| compound | space group | case | functional | remark | result |
|---|---|---|---|---|---|
| baddeleyite-type HfO2 | - | titanium-nitrogen pair (Ti_Hf–N_i) | HSE06 | Ti_Hf–N_i(+5) may not be converged; Ti_Hf–N_i can rearrange into a lower defect; N_i can rearrange into a lower defect | binding energy E_b (positive if bound) for (Ti_Hf-N_i)••••• formed from Ti_Hf• + N_i••• + h⁺ 1.33 eV |
| InGaZnO4 | P2/m | N on O's site next to W on In's site, an ordered alloy | HSE06 | W_In(+3) may not be converged | binding energy E_b (positive if bound) for Fermi energy at mid-gap 1.14 eV |
| diamond cubic Si | Fd-3m | aluminum-bismuth pair (Al_Si–Bi_Si) | r²SCAN | - | binding energy E_b (positive if bound) for (Al_Si-Bi_Si)× formed from Al_Si′ + Bi_Si• 0.64 eV |
| hexagonal La2O3 | P-3m1 | zirconium-vacancy pair (Zr_La–V_O) | PBE0 | - | binding energy E_b (positive if bound) for (Zr_La-V_O)••• formed from Zr_La• + V_O•• 0.59 eV; binding energy E_b (positive if bound) for (Zr_La-V_O)•• formed from Zr_La• + V_O• 0.23 eV; binding energy E_b (positive if bound) for (Zr_La-V_O)• formed from Zr_La• + V_O× 0.26 eV |
| wurtzite GaN | - | indium-fluorine pair (In_Ga–F_i) | r²SCAN | In_Ga–F_i(+1) is lower with its parts further apart; In_Ga–F_i can rearrange into a lower defect; the host may rearrange around In_Ga–F_i(+1); F_i can rearrange into a lower defect | binding energy E_b (positive if bound) for (In_Ga-F_i)• formed from In_Ga× + F_i• -0.09 eV |
| monoclinic ZrO2 | - | nitrogen-vacancy pair (N_O–V_O) | PBE0 | N_O–v_O(+6) may not be converged | binding energy E_b (positive if bound) for (N_O-V_O)•••••• formed from N_O•••• + V_O•• -0.70 eV |
| rhombohedral perovskite LaAlO3 | - | fluorine-vacancy pair (F_O–V_Al) | HSE06 | the host may rearrange around F_O–v_Al(+1); a level of F_O–v_Al may be missing | binding energy E_b (positive if bound) for (F_O-V_Al)• formed from F_O• + V_Al× 0.99 eV |
| θ-Al2O3 | C2/m | vacancy-hydrogen pair (V_Al–H_i) | HSE06 | v_Al(+2) can rearrange into a lower defect; the host may rearrange around v_Al(+2) | binding energy E_b (positive if bound) for Fermi energy at the valence band edge 0.02 eV |
| β-Ga2O3 | - | beryllium-titanium pair (Be_Ga–Ti_Ga) | HSE06 | - | binding energy E_b (positive if bound) for Fermi energy at mid-gap 0.62 eV; binding energy E_b (positive if bound) for Fermi energy at the conduction band edge 0.08 eV; binding energy E_b (positive if bound) for neutral defects 2.95 eV |
| zinc-blende GaSb | F-43m | gallium-zinc pair (Ga_Sb–Zn_Ga) | HSE06 | Ga_Sb(0) may not be converged | binding energy E_b (positive if bound) for (Ga_Sb-Zn_Ga)′ formed from Ga_Sb× + Zn_Ga′ 0.36 eV |
| diamond-cubic Ge | Fd-3m | silicon-lithium pair (Si_Ge–Li_i) | HSE06 | - | binding energy E_b (positive if bound) for Fermi energy at the valence band edge -0.02 eV; binding energy E_b (positive if bound) for Fermi energy at mid-gap -0.02 eV; binding energy E_b (positive if bound) for Fermi energy at the conduction band edge -0.02 eV; binding energy E_b (positive if bound) for neutral defects -0.02 eV |
| β-Si3N4 | - | germanium-magnesium pair (Ge_Si–Mg_Si) | r²SCAN | - | binding energy E_b (positive if bound) for (Ge_Si-Mg_Si)′ formed from Ge_Si× + Mg_Si′ -0.02 eV |